{"formula": "orthorhombic cobalt monoboride", "sg": "Pnma", "xc": "r2SCAN meta-GGA", "plasmonic quality −ε1/ε2 at 633 nm": 0.08, "sunlight absorbed by an opaque piece [%]": 41, "daylight through a 10 nm film [%]": 20, "width of hyperbolic range [eV]": 0.00, "mean interband ε2 from 800 to 2500 nm": 42}